compound  method  remark  hole barrier [eV]
amorphous Al2O3 with a crystalline WYN2 overlayer  r²SCAN with HSE06 band edges  a learned potential made the glass; doubtful  4.271
amorphous Ge0.9Hf0.1O2 on GaN  r²SCAN with hybrid band edges  a learned potential made the glass  2.398
crystalline CuIr on amorphous HfO2  r²SCAN with HSE06 band edges  a learned potential made the glass; doubtful  3.023
W(110)/BiOCl monolayer contact  r²SCAN+rVV10 with HSE06 band edges  the sheet didn't stay whole; this method failed a lab check: a barrier's change between two contacts, against spectra  3.89
amorphous Al2O3 with a crystalline VN overlayer, interfacial oxygen 2 nm⁻²  r²SCAN with HSE06 band edges  a learned potential made the glass; doubtful  3.558
monolayer Bi2Se3 on Cu(100)  r²SCAN+rVV10 with HSE06 band edges  the sheet didn't stay whole; this method failed a lab check: a barrier's change between two contacts, against spectra  1.609
amorphous Al2O3 with a largely disordered Ba overlayer, interfacial oxygen 4.5 nm⁻²  r²SCAN with HSE06 band edges  a learned potential made the glass; doubtful  5.376
interface between amorphous Al0.9Mg0.1O1.45 and 4H-SiC  r²SCAN with hybrid band edges  a learned potential made the glass  3.188
interface between amorphous Ti0.6Er0.4O1.8 and GaN  r²SCAN with hybrid band edges  a learned potential made the glass; 4f levels left out  1.017
interface between amorphous Ca0.7Y0.3O1.15 and 4H-SiC  r²SCAN with hybrid band edges  a learned potential made the glass  2.99
interface between amorphous Mg2Nb2O7 and GaN  r²SCAN with hybrid band edges  a learned potential made the glass  1.49
Au(100)/BiOI monolayer contact  r²SCAN+rVV10 with HSE06 band edges  this method failed a lab check: a barrier's change between two contacts, against spectra  2.35
amorphous Al2O3 with a TaSi3 overlayer  r²SCAN with HSE06 band edges  a learned potential made the glass; doubtful  4.221
interface between amorphous Dy0.7Mg0.3O1.35 and GaN  r²SCAN with hybrid band edges  a learned potential made the glass; 4f levels left out  1.052
amorphous Al2O3 with a crystalline VN overlayer  r²SCAN with HSE06 band edges  a learned potential made the glass; doubtful  4.323
TaTc on amorphous Al2O3  r²SCAN with HSE06 band edges  a learned potential made the glass; doubtful  4.27
crystalline Hf3TiN4 on amorphous HfO2 with 2 O/nm² between them  r²SCAN with HSE06 band edges  a learned potential made the glass; doubtful  4.118
interface between amorphous Hf0.8Ca0.2O1.8 and 4H-SiC  r²SCAN with hybrid band edges  a learned potential made the glass  2.389
interface between amorphous Sr0.8Dy0.2O1.1 and GaN  r²SCAN with hybrid band edges  a learned potential made the glass; 4f levels left out  0.129
interface between amorphous Ca0.7Ti0.3O0.79N0.34 and GaN  r²SCAN with hybrid band edges  a learned potential made the glass  -0.084
amorphous HfO2 with a crystalline NbOs overlayer, interfacial oxygen 4.5 nm⁻²  r²SCAN with HSE06 band edges  a learned potential made the glass; doubtful  3.704
amorphous HfO2 with a crystalline HfZrN2 overlayer  r²SCAN with HSE06 band edges  a learned potential made the glass; doubtful  3.412
amorphous ZrO2 with a largely disordered Zr3Mo overlayer, interfacial oxygen 7 nm⁻²  r²SCAN with HSE06 band edges  a learned potential made the glass; doubtful  4.303
PtCoO2(0001)/monoclinic BiVO4(110) interface  r²SCAN+rVV10 with HSE06 band edges  this method failed a lab check: a barrier's change between two metals on one substrate  2.35
amorphous HfSiO4 with a crystalline W3AlC4 overlayer, interfacial oxygen 4.5 nm⁻²  r²SCAN with HSE06 band edges  a learned potential made the glass; doubtful  4.201
amorphous Al2O3 with a Cr3Ag overlayer  r²SCAN with HSE06 band edges  a learned potential made the glass; doubtful  4.258
crystalline Ti3MoC4 on amorphous HfO2 with 4.5 O/nm² between them  r²SCAN with HSE06 band edges  a learned potential made the glass; doubtful  4.243
amorphous ZrO2 with a crystalline ZrAlC2 overlayer, interfacial oxygen 7 nm⁻²  r²SCAN with HSE06 band edges  a learned potential made the glass; doubtful  3.427
Pmmn Cu3Sn(001) on P4/nmm PbBrF(001)  r²SCAN+rVV10 with HSE06 band edges  this method failed a lab check: a barrier's change between two metals on one substrate  2.56
Au(110)/PbI2 monolayer contact  r²SCAN+rVV10 with HSE06 band edges  this method failed a lab check: a barrier's change between two contacts, against spectra  2.379
amorphous HfO2 with a crystalline ZrC overlayer, interfacial oxygen 4.5 nm⁻²  r²SCAN with HSE06 band edges  a learned potential made the glass; doubtful  4.58
amorphous ZrO2 with an AlSr overlayer  r²SCAN with HSE06 band edges  a learned potential made the glass; doubtful  4.43